DFT results

## HfZrTiPd4P4 [Pm]
r2SCAN results
avg. Bader vol. (Hf): 13.0 Å³
avg. Bader vol. (Zr): 12.9 Å³
avg. Bader vol. (Ti): 10.1 Å³
avg. Bader vol. (Pd): 17.1 Å³
avg. Bader vol. (P): 18.4 Å³

## BaLaMnS4 [Cmcm]
r2SCAN results
avg. Bader vol. (Ba): 25.0 Å³
avg. Bader vol. (La): 22.4 Å³
avg. Bader vol. (Mn): 9.5 Å³
avg. Bader vol. (S): 27.3 Å³

## Cs2AcNp2O7 [P21]
r2SCAN+U results
avg. Bader vol. (Cs): 34.8 Å³
avg. Bader vol. (Ac): 21.4 Å³
avg. Bader vol. (Np): 16.2 Å³
avg. Bader vol. (O): 15.4 Å³

## Mg2Ir2B [Cmmm]
r2SCAN results
avg. Bader vol. (Mg): 5.6 Å³
avg. Bader vol. (Ir): 26.1 Å³
avg. Bader vol. (B): 8.1 Å³

## C16H17NO5 [P-1]
r2SCAN+rVV10 results
avg. Bader vol. (C): 9.4 Å³
avg. Bader vol. (H): 5.2 Å³
avg. Bader vol. (O): 16.3 Å³
avg. Bader vol. (N): 12.7 Å³

## Cr2FeB2 [Immm]
r2SCAN results
avg. Bader vol. (Cr): 9.1 Å³
avg. Bader vol. (Fe): 10.1 Å³
avg. Bader vol. (B): 8.2 Å³

## Na3Sc2InO6 [C2/m]
r2SCAN results
avg. Bader vol. (Na): 7.9 Å³
avg. Bader vol. (Sc): 8.4 Å³
avg. Bader vol. (In): 11.9 Å³
avg. Bader vol. (O): 15.1 Å³

## Zr4SnN2S [P-6m2]
r2SCAN results
avg. Bader vol. (Zr): 13.7 Å³
avg. Bader vol. (Sn): 28.3 Å³
avg. Bader vol. (N): 12.8 Å³
avg. Bader vol. (S): 20.8 Å³

## ordered Ba0.5Ca0.5Ag2 [P6/mmm]
r2SCAN results
avg. Bader vol. (Ba): 30.5 Å³
avg. Bader vol. (Ca): 14.3 Å³
avg. Bader vol. (Ag): 28.4 Å³

## fluorite-type SmH2
r2SCAN results
avg. Bader vol. (Sm): 19.7 Å³
avg. Bader vol. (H): 9.5 Å³

## VW4Si10 [I4/mmm]
r2SCAN results
avg. Bader vol. (V): 9.8 Å³
avg. Bader vol. (W): 15.1 Å³
avg. Bader vol. (Si): 12.8 Å³

## Sc5Bi3 [Pnma]
r2SCAN results
avg. Bader vol. (Sc): 14.7 Å³
avg. Bader vol. (Bi): 40.8 Å³